Calculated properties

We ran PBEsol+D3 on 2H β-GaSe and found that its cell volume is 190.3 Å³, its number of atoms in the cell is 8 and its volume per atom is 23.79 Å³.
When K8(BO2)(BO3)2 (space group C2/m) is calculated with r²SCAN, the unit cell volume (Z = 2) is 720.5 Å³.
We ran PET-OMAD-S (machine-learned potential) on Sr2BrCl3 (space group P-4m2) and found that its conventional cell volume is 172.4 Å³, its number of atoms in the cell is 6 and its volume per atom is 28.73 Å³.
We ran GGA-PBEsol on Al4PtTi3 (space group Pm) and found that its volume of the conventional unit cell (Z = 1) is 122.4 Å³.